Calculated properties

crystal  space group  system  method  cell volume per atom [Å³/atom]
Bi$_{2}$Se$_{2}$S  #166  -  r2SCAN+D4  28
PbTaNO$_{2}$  #123  -  rSCAN  13
Sn3Ge5  P-43m  -  r2SCAN meta-GGA  27
Rb$_{2}$CuAgHfTe$_{4}$  #21  -  DFT (PBEsol)  32
Au$_{3}$TaSeTe$_{3}$  #160  -  DFT (PBEsol)  29
ZrCu$_{2}$Ge  #225  -  PET-OMAD-S (machine-learned potential)  15
HfZr$_{2}$  #191  biaxial ε$_{∥}$ = -1%, (0001) plane  DFT (PBEsol)  21
MgCd$_{3}$Zn$_{2}$Se$_{6}$  #156  -  HSE06 hybrid DFT  27
Mg$_{2}$HgN$_{2}$  #139  -  r2SCAN meta-GGA  13
Zr$_{2}$NbTe$_{6}$  #12  -  r2SCAN+rVV10  30
Ba$_{3}$O$_{2}$  #129  -  rev-vdW-DF2  27
Zn$_{2}$Si$_{2}$As$_{3}$P  #5  -  N12  20
TaN2F4  P-1  -  rVV10  17
VReS3Se  P3m1, No. 156  -  HSE06+D3(BJ)  16
mu-phase Ta$_{7}$Fe$_{6}$  -  -  DFT (PBEsol)  14
Sc$_{2}$InAl$_{2}$N$_{5}$  #12  -  SCAN+rVV10  10